Simulation summary

Compound; Space group; Functional; Density [g/cm³]; Energy above competing phases [meV/atom]; Cohesive energy [eV/atom]
KCuS; #62; r²SCAN; 2.54; -7; 3.43